the zinc cadmium aluminum oxide ZnCdAl4O8 in C2/m was studied in HISS, where its unit cell volume equals 276.3 Å³ and its number of formula units Z equals 2.

Within GGA-PBEsol, the rhenium aluminum silicide ReAlSi in I4mm is found to have a unit cell volume of 80.58 Å³, a number of formula units Z of 2 and a volume per atom of 13.43 Å³.